Within r²SCAN, monoclinic Au2CdGeS3Te [Cm] is found to have a unit cell volume of 399.0 Å³ and a number of atoms in the cell of 16. Within SevenNet-l3i5 (machine-learned potential), monoclinic In3AlGaN2P3 [Cm] is found to have a unit cell volume (Z = 2) of 379.7 Å³ and a volume per atom of 18.98 Å³. Within GGA-PBE, alpha-GeTe is found to have a unit cell volume (hexagonal axes) of 168.8 Å³ and a number of formula units Z of 3. Within HSE, tetragonal TlPd5As [P4/mmm] is found to have a unit cell volume (7 atoms) of 114.9 Å³. Within HSEsol, orthorhombic HfPt5 [Cmmm] is found to have a unit cell volume (12 atoms) of 185.0 Å³ and a volume per atom of 15.42 Å³. CsCl-type LaAg [Pm-3m] was studied in GGA-PBE, where its unit cell volume equals 56.33 Å³ and its number of atoms in the cell equals 2. orthorhombic RuPtO4 [Cmmm] was studied in GGA-PBEsol (remark: doubtful), where its unit cell volume (Z = 2) equals 126.7 Å³. tetragonal SnMgO2 [P4mm] was studied in r2SCAN+D3(BJ), where its unit cell volume (4 atoms) equals 68.90 Å³ and its volume per atom equals 17.23 Å³. Within rMS-RPBEl, tetragonal MnCoZn2 [P4/mmm] is found to have a unit cell volume (4 atoms) of 51.38 Å³. Within PET-MAD-S 1.6 (machine-learned potential), MgLiF3 [Pm-3m] is found to have a unit cell volume of 57.25 Å³ and a number of formula units Z of 1. HfPt2In [P4/mmm] was studied in PET-MAD-S 1.6 (machine-learned potential) (remark: doubtful: it relaxed to a cell whose proportions differ from the given one's by over 8%), where its unit cell volume (4 atoms) equals 72.70 Å³ and its volume per atom equals 18.18 Å³. Within optPBE-vdW, rhombohedral Cd5Sn3Se8 [R-3m] is found to have a unit cell volume (hexagonal axes) of 1230 Å³ and a number of atoms in the cell of 48. cubic YMg3Au4 [Im-3m] was studied in GGA-PBE, where its unit cell volume (Z = 2) equals 317.0 Å³ and its volume per atom equals 19.81 Å³. Within GGA-PBEsol, orthorhombic SrCaBeP2 [Cmc21] is found to have a unit cell volume (Z = 4) of 423.3 Å³ and a volume per atom of 21.16 Å³. Within r2SCAN+rVV10, hexagonal LaPdSnH2 [P63/mmc] is found to have a unit cell volume (10 atoms) of 157.6 Å³. orthorhombic BeZnSnGeP4 [Ama2] was studied in GGA-PBEsol (remark: doubtful: it relaxed to a cell whose proportions differ from the given one's by over 8%), where its unit cell volume equals 630.1 Å³, its number of atoms in the cell equals 32 and its volume per atom equals 19.69 Å³.